First-principles data

| Crystal | Space group | Case | Functional | Result |
|---|---|---|---|---|
| hafnium zirconate | P-4m2 | negative charge carriers (e⁻) | r2SCAN + spin-orbit coupling | Seebeck coefficient at 600 K (doping 1e+18 per cm³) -643 μV/K; Seebeck coefficient at 600 K (doping 1e+19 per cm³) -446 μV/K; Seebeck coefficient at 600 K (doping 1e+20 per cm³) -263 μV/K; Seebeck coefficient at 600 K (doping 1e+21 per cm³) -144 μV/K |
| L12 Pt3Tm | - | - | r²SCAN | field gradient Vzz (Tm) 0.00 ×10²¹ V/m² |